Computed values

PtTa<sub>2</sub>Se<sub>4</sub>S<sub>2</sub> in No. 12; r2SCAN+rVV10; bulk modulus K 46 GPa
C<sub>4</sub>H<sub>4</sub>Cl<sub>2</sub> in No. 2, at 6 GPa; r2SCAN+D3(BJ); harmonic average of the effective mass of holes over crystal directions 1.491 m_e
C<sub>20</sub>H<sub>18</sub> in No. 5; r2SCAN+rVV10 shifted to the HSE06 gap; direct-transition absorption onset at α = 1 × 10⁴ cm⁻¹ 4.06 eV; calculated E<sub>onset</sub> − E<sub>g</sub> 0.25 eV; direct-transition absorption onset at α = 10 × 10⁴ cm⁻¹ 4.07 eV; linear absorption coefficient (direct transitions, 589 nm) 0.00 per μm; limiting efficiency of a 0.5-micrometre-thick solar cell based on the direct absorption spectrum 0.0 %
Hf<sub>4</sub>BC<sub>3</sub> in No. 221; DFT-PBEsol; mean density of states in a window of roughly ±0.4 eV centred on E<sub>F</sub> 0.255 states/eV per atom
PdIBr4 in P-1; r2SCAN+rVV10; energy above hull (E<sub>hull</sub>) 52 meV/atom; E<sub>coh</sub> 2.18 eV/atom; density 4.64 g/cc; ΔE<sub>f</sub> with SOC -0.206 eV/atom
Ba9La2S12 in C2/m, (13-3) surface, ending in 2 S over Ba9La2S8; r2SCAN+rVV10; calculated electronic band gap of the surface 2.27 eV
intermetallic Ti<sub>2</sub>RuRh<sub>9</sub> in No. 123; DFT-r2SCAN; interband contribution to ε<sub>2</sub> at 0.5 eV 91; interband contribution to ε<sub>2</sub> at 0.75 eV 73; interband contribution to ε<sub>2</sub> at 1 eV 79; interband contribution to ε<sub>2</sub> at 1.25 eV 70; interband contribution to ε<sub>2</sub> at 1.5 eV 59; interband contribution to ε<sub>2</sub> at 2 eV 44
intermetallic BaCa<sub>4</sub>Ag<sub>2</sub> in No. 11; DFT-r2SCAN; Ba 5d contribution to N(E<sub>F</sub>) in states per eV per Ba atom 1.17; Ca 3d contribution to N(E<sub>F</sub>) in states per eV per Ca atom 0.63; Ag 4d contribution to N(E<sub>F</sub>) in states per eV per Ag atom 0.032
AgIrF7 in Pnma; DFT-r2SCAN; conduction-band effective mass 0.84 m_e
MgTi8O16 in P1; r2SCAN+U; bulk modulus K 166 GPa
Bi<sub>2</sub>Ca<sub>6</sub>AsP in No. 14, vacant Ca site, site 4e at 0.36 0.2 0.05, in the growth that favours it most; r2SCAN+rVV10 with HSE06 band edges; defect formation energy E^f for a mid-gap Fermi level 2.14 eV
palladium zinc antimonide (Pd<sub>8</sub>ZnSb<sub>2</sub>) in No. 12; DFT-r2SCAN; unscreened Drude ħω_p 4.56 eV; lowest of the three principal unscreened plasma energies 4.10 eV; −Re(ε)/Im(ε) at a wavelength of 633 nm 0.25; solar energy absorption of an opaque layer 38 %; light transmittance τ<sub>v</sub> of a 10 nm layer 27 %; hyperbolic bandwidth 0.00 eV
Na<sub>2</sub>C<sub>6</sub>O<sub>6</sub>S<sub>2</sub>Cl<sub>4</sub>·2H<sub>2</sub>O in No. 14; r2SCAN+rVV10; average Bader charge of Na 0.90 e; average Bader charge of H 0.62 e; average Bader charge of C 0.08 e; average Bader charge of O -1.37 e; average Bader charge of S 3.48 e; average Bader charge of Cl -0.17 e
CaO (100)/LiF (100); r2SCAN+rVV10; separation work 0.499 J/m^2; smallest cross-interface atomic separation 2.01 Å; potential step due to the interface dipole -0.567 eV
manganese thorium bromide (MnThBr<sub>6</sub>) in No. 162; r2SCAN+U+rVV10; density of states effective mass for electrons 7.2 m_e; effective density of states at the conduction band edge at 300 K 4.8e+20 per cm³; separation between the lowest conduction band and the next one of the same spin 0.53 eV; hole mass 6.0 m_e; valence-band density-of-states effective mass 9.0 m_e; N<sub>V</sub> (300 K) 6.8e+20 per cm³
Zr4PtN2 in Cmcm; DFT-r2SCAN; DOS at E<sub>F</sub> with SOC 0.48 per eV per atom; atomisation energy per atom including spin-orbit effects 6.79 eV/atom
GaBiTeO<sub>6</sub> in No. 149, antisite Bi on the Ga sublattice; r2SCAN with HSE06 band edges (remark: further charges may be stable); 300 K emission peak width (FWHM) for capture of a CBM electron by the +2 charge state 0.70 eV
silver sulfide (AgS<sub>2</sub>) in No. 9; DFT-r2SCAN; ratio of bulk modulus to shear modulus 3.02; longitudinal acoustic velocity 3.31 km s⁻¹; shear wave velocity 1.59 km s⁻¹; Debye velocity 1.79 km s⁻¹; Debye temperature 191 K; minimal lattice thermal conductivity (k<sub>min</sub>) 0.46 W m-1 K-1
RuCoBiSrO<sub>6</sub> in No. 7; r2SCAN+U; occupation n_6s per Bi atom 1.8; centre of gravity of the occupied Bi 6s states with respect to the top of the valence band -8.97 eV; occupation n_6p per Bi atom 1.3; centre of gravity of the occupied Bi 6p states with respect to the top of the valence band -4.05 eV; occupation n_3d per Co atom 7.1; centre of gravity of the occupied Co 3d states with respect to the top of the valence band -3.06 eV
CaSiO<sub>3</sub>-walstromite, interstitial H; r2SCAN with HSE06 band edges; transition level (−/+) above E<sub>v</sub> 4.31 eV; transition level (−/+) below E<sub>c</sub> 2.29 eV
FeSb<sub>2</sub>O<sub>4</sub> in No. 84; r2SCAN+U; in-plane electron effective mass m*<sub>ab</sub> 3.8 m_e; m<sub>e</sub>* along c 0.98 m_e
intermetallic PdInSn<sub>3</sub> in No. 12; DFT-r2SCAN; volume-normalised absorption cross-section of a small spherical particle in water over 400–700 nm 9.3 μm²/μm³; volume-normalised absorption cross-section of a small spherical particle in water over 700–1350 nm 2.3 μm²/μm³
lanthanum platinum tin germanide (La<sub>2</sub>Pt<sub>3</sub>SnGe<sub>4</sub>) in No. 115; DFT-r2SCAN; 450 nm reflectance 49 %; 550 nm reflectance 51 %; 633 nm reflectance 53 %; 650 nm reflectance 52 %
calcium lanthanum iridium oxide (Ca<sub>2</sub>LaIrO<sub>6</sub>) in No. 14; DFT-r2SCAN; modulus of rigidity (G) 50.8 GPa; Young's modulus E 135 GPa; Poisson ratio (ν) 0.32; density 6.15 g/cc; K 128 GPa; universal anisotropy index A^U 0.43
silver aluminum sulfide (Ag<sub>3</sub>AlS<sub>4</sub>) in No. 25; DFT-PBEsol; volume 21.1 Å^3/atom
Cu<sub>2</sub>SiS<sub>3</sub> in No. 43; DFT-r2SCAN; density of states effective mass for electrons 0.31 m_e; effective density of states at the conduction band edge at 300 K 4.3e+18 per cm³; energy separation to the next conduction band 0.30 eV; hole mass 1.1 m_e; valence-band density-of-states effective mass 1.0 m_e; N<sub>V</sub> (300 K) 2.6e+19 per cm³
tin telluride (Sn<sub>5</sub>Te<sub>7</sub>) in No. 164; r2SCAN+rVV10; enthalpy of formation -0.24 eV/atom
intermetallic BaIn<sub>7</sub> in No. 123; DFT-r2SCAN; dip position in the reflection spectrum 650 nm; reflectance R(λ<sub>dip</sub>) 62 %
C<sub>8</sub>H<sub>5</sub>ClN<sub>2</sub>O<sub>2</sub> in No. 14; r2SCAN+rVV10 shifted to the HSE06 gap; n (λ = 589 nm, E at 16° to a) 1.62; refractive index n<sub>b</sub> at 589 nm 2.06; n at 589 nm along the indicatrix axis 20° from the crystallographic c axis 2.23
intermetallic SrCa<sub>2</sub>Sn in No. 63; DFT-r2SCAN; occupation n_5s per Sn atom 1.8; DOS-weighted average of E − E<sub>F</sub> over occupied Sn 5s states -7.09 eV; occupation n_5p per Sn atom 4.5; DOS-weighted average of E − E<sub>F</sub> over occupied Sn 5p states -1.62 eV
anorpiment (As<sub>2</sub>S<sub>3</sub>), Cl substitutional on S, site 2i at 0.31 0.78 0.62, in the growth that favours it most; r2SCAN+rVV10 with HSE06 band edges; defect formation energy E^f for a mid-gap Fermi level 1.14 eV
SnCu<sub>2</sub>Se<sub>2</sub>S in No. 36; r2SCAN+rVV10; density 5.52 g/cc; energy relative to competing phases 43 meV/atom; E<sub>coh</sub> 3.71 eV/atom